Computed values

DFT-HSE06 gives strontium protactinium selenide (SrPa2Se5) [I4/mcm, #140] a calculated direct gap E_g^dir of 0.71 eV. DFT-HSE06 gives rubidium indium oxide (Rb3InO3) [C2/m, #12] a calculated direct gap E_g^dir of 3.42 eV and a bandgap calculated with spin–orbit coupling (SOC) of 3.42 eV. DFT-HSE06 gives potassium magnesium oxide (K2Mg2O3) [P21/c, #14] a calculated direct gap E_g^dir of 4.63 eV and a bandgap calculated with spin–orbit coupling (SOC) of 4.63 eV. DFT-HSE06 gives Ba6Mn5O15 [R32] a calculated direct gap E_g^dir of 2.81 eV. DFT-HSE06 gives sodium barium bromide (Na4BaBr6) [Cmcm, #63] a calculated direct gap E_g^dir of 5.51 eV, a bandgap calculated with spin–orbit coupling (SOC) of 5.30 eV and a calculated minimum vertical band gap in the presence of SOC of 5.34 eV. DFT-HSE06 predicts that AgAl3As2Se2 [P-4m2, #115] has a calculated direct gap E_g^dir of 2.08 eV. DFT-r2SCAN gives potassium magnesium phosphide (KMgP) [P4/nmm, #129] a calculated direct gap E_g^dir of 2.34 eV. DFT-HSE06 gives CaHgP2O7 [P-1, #2] a calculated direct gap E_g^dir of 4.40 eV, a bandgap calculated with spin–orbit coupling (SOC) of 3.97 eV and a calculated minimum vertical band gap in the presence of SOC of 4.38 eV. DFT-HSE06 predicts that potassium manganese plutonium sulfide (KMnPuS3) [Cmcm, #63] has a calculated direct gap E_g^dir of 2.62 eV. DFT-HSE06 gives trigonal tellurium a calculated direct gap E_g^dir of 0.63 eV. In the lab, it shows a band gap of 0.33 eV (hexagonal). DFT-r2SCAN predicts that ScBe2CN [P3m1, #156] has a calculated direct gap E_g^dir of 1.98 eV. DFT-HSE06 gives GaCrTi3Se8 [R3m] a calculated direct gap E_g^dir of 1.17 eV. DFT-HSE06 gives LiMg2InTe4 [I-42m] a calculated direct gap E_g^dir of 2.68 eV, a bandgap calculated with spin–orbit coupling (SOC) of 2.40 eV and a calculated minimum vertical band gap in the presence of SOC of 2.40 eV. DFT-HSE06 predicts that SrGe2O5 [Pbam, #55] has a calculated direct gap E_g^dir of 4.24 eV. DFT-HSE06 predicts that AlVO4 [I-4] has a calculated direct gap E_g^dir of 5.18 eV and a bandgap calculated with spin–orbit coupling (SOC) of 5.01 eV. r²SCAN+U+rVV10 predicts that manganese zirconium iodide (MnZrI6) [P-31c, #163] has a calculated direct gap E_g^dir of 1.90 eV and a bandgap calculated with spin–orbit coupling (SOC) of 1.61 eV. DFT-r2SCAN predicts that barium samarium copper oxide (Ba2SmCu3O6) [P4/mmm, #123] (remark: 4f levels left out) has a calculated direct gap E_g^dir of 0.51 eV. DFT-HSE06 gives CsZn5Cl11 [C2/m] a calculated direct gap E_g^dir of 5.40 eV and a bandgap calculated with spin–orbit coupling (SOC) of 5.30 eV. DFT-HSE06 predicts that LiAgSO4 [I-4, #82] has a calculated direct gap E_g^dir of 5.28 eV and a bandgap calculated with spin–orbit coupling (SOC) of 4.63 eV. DFT-r2SCAN gives Sc3BO6 [Pnma, #62] a calculated direct gap E_g^dir of 5.00 eV. DFT-HSE06 predicts that HgBH3Te [I-4] has a calculated direct gap E_g^dir of 2.98 eV. DFT-HSE06 predicts that Be2GeO4 [R-3, #148] has a calculated direct gap E_g^dir of 6.25 eV, a bandgap calculated with spin–orbit coupling (SOC) of 6.25 eV, a mass density of 3.90 g cm⁻³ and a signed distance to the hull of all other phases (positive above) of -24 meV atom⁻¹. In the lab, it shows a density of 3.868 g/cm³ (R-3). DFT-HSE06 predicts that bismuth indate [R3c, #161] has a calculated direct gap E_g^dir of 4.43 eV, a bandgap calculated with spin–orbit coupling (SOC) of 3.81 eV and a calculated minimum vertical band gap in the presence of SOC of 3.99 eV. DFT-HSE06 gives SnGe2Te3 [P-3m1, #164] a calculated direct gap E_g^dir of 0.31 eV, a bandgap calculated with spin–orbit coupling (SOC) of 0.09 eV and a calculated minimum vertical band gap in the presence of SOC of 0.11 eV.